[r2SCAN] TaSb (P-6m2): cell volume (Z = 1) = 42.02 Å³, volume per atom = 21.01 Å³
[r2SCAN] B2 IrAl (Pm-3m): conventional cell volume (Z = 1) = 26.84 Å³, volume per atom = 13.42 Å³
[r2SCAN+rVV10] VHSe2 (R3m): unit-cell volume (hexagonal axes, Z = 3) = 181.3 Å³, volume per atom = 15.11 Å³
[HSE06] Ga2Al8P4Sb5As (C2): conventional cell volume (40 atoms) = 992.2 Å³